LDA predicts that CdSnO2 [P4/nmm] has a volume of the unit cell of 124.0 Å³ and a number of atoms in the cell of 8.

r2SCAN+rVV10 predicts that Rb$_{3}$Y$_{2}$CrSe$_{6}$ [#12] has a volume of the unit cell of 679.2 Å³, a number of atoms in the cell of 24 and a volume per atom of 28.30 Å³.

PBE gives rock-salt GeTe a unit cell volume of 221.1 Å³ and a number of formula units Z of 4.

PET-OMat-S (machine-learned potential) predicts that hexagonal La$_{2}$O$_{3}$ [#164] has a volume of the conventional unit cell of 82.94 Å³, a number of formula units Z of 1 and a volume per atom of 16.59 Å³.

PET-OMat-S (machine-learned potential) gives LiC [I41/acd] a unit cell volume of 378.8 Å³ and a number of formula units Z of 16.

LDA gives Ba$_{2}$MgAu [#38] a unit-cell volume (Z = 2) of 275.7 Å³ and a volume per atom of 34.46 Å³.

r2SCAN gives K$_{2}$RhN$_{2}$ [#164] a volume of the conventional unit cell of 113.0 Å³ and a number of formula units Z of 1.

r2SCAN gives NaCuPu$_{2}$O$_{8}$ [#2] a volume of the unit cell (Z = 1) of 152.8 Å³.

PET-OMat-S (machine-learned potential) gives LiTiCoSn [F-43m] a unit cell volume (16 atoms) of 229.1 Å³.

PET-MAD-S 1.6 (machine-learned potential) gives Zr$_{5}$N$_{4}$ [#166] a conventional cell volume (hexagonal axes, 27 atoms) of 369.9 Å³.

r2SCAN predicts that Mo3Rh5 [Amm2] has a volume of the unit cell of 227.9 Å³ and a number of atoms in the cell of 16.

EAM (force field) gives Co$_{3}$Ni [#123] a conventional cell volume of 44.39 Å³ and a number of formula units Z of 1.

r2SCAN+SOC predicts that TiNb$_{2}$Ru$_{5}$Al$_{2}$ [#123] has a conventional cell volume of 145.7 Å³ and a number of formula units Z of 1.

r2SCAN+rVV10 gives TaS$_{3}$ [#2] a unit cell volume (Z = 4) of 303.8 Å³.

MACE-MPA-0 (machine-learned potential) gives Ba4Mg4SiGe3 [Pm] a unit cell volume of 345.9 Å³, a number of atoms in the cell of 12 and a volume per atom of 28.82 Å³.

PBE predicts that TiMoSe$_{4}$ [#74] has a cell volume V (24 atoms) of 518.2 Å³.